Simulation summary

SrRhCd2 intermetallic (space group Cmcm) was studied in r²SCAN, where its magnetization M equals 0.00 μ_B/atom.

La3Rh2IrSn3 intermetallic (space group P-62m) was studied in r²SCAN, where its real permittivity ε′ at 633 nm equals 7.4 and its imaginary permittivity ε″ at 633 nm equals 18.

SrGeOS (space group Pbcm) (T/K = 300) was studied in r²SCAN, where its frequency ω at which the normalized cumulative κL of 100 nm grains reaches 50% equals 64 cm-1 and its frequency ω at which the normalized cumulative κL of 100 nm grains reaches 90% equals 169 cm-1.

Within r2SCAN+rVV10, SrAs2S4 (space group P1) is found to have an electron effective mass me* at 4° from a of 0.16 m0, a me* at 7° from the ab-plane normal of 1.2 m0 and an effective electron mass at 21° to the b* axis of 2.0 m0.